* Cd2SnO4 in Pbam, Ca substituting for Sn, 1 in 4: vdW-DF-cx net spin moment of the cell 0.001 μB, largest spin moment on one atom 0.000 μB
* monoclinic TiS3 in No. 11, Co-on-S substitution (site 3 of 3), 1 out of 24: optPBE-vdW net spin moment of the cell 1 μB, largest spin moment on one atom 1.416 μB
* trigonal GaAl5P4As2 in No. 156, neutral P vacancy (site 4 of 4), simulation box of 36 atoms: BEEF-vdW (remark: doubtful) net spin moment of the cell 1 μB
* V3FeGaSe8 in R3m, neutral Se vacancy (next to 1 Ga and 3 V), 26-atom cell: HSE06 net spin moment of the cell 16 μB, largest spin moment on one atom 3.278 μB
* Fe3Al in Fm-3m, Re substituting for Fe (next to 8 Fe), 1 in 24: PBEsol (remark: doubtful) net spin moment of the cell 37.82 μB
* 2H-SnS2 in No. 164, Au-on-Sn substitution, 1 out of 9: r2SCAN+rVV10 (remark: doubtful) net spin moment of the cell 0.333 μB, largest spin moment on one atom 0.098 μB
* rhombohedral Mn3WO6 in No. 148, Mo-on-W substitution (site 1 of 2), 1 out of 4: PBEsol+SOC (remark: not the ground state) net spin moment of the cell 59.96 μB, largest spin moment on one atom 4.370 μB, largest orbital moment on one atom, in size 0.036 μB
* β-GaS in No. 194, Ca-on-Ga substitution, 1 out of 16: mTASK net spin moment of the cell 1 μB, largest spin moment on one atom 0.303 μB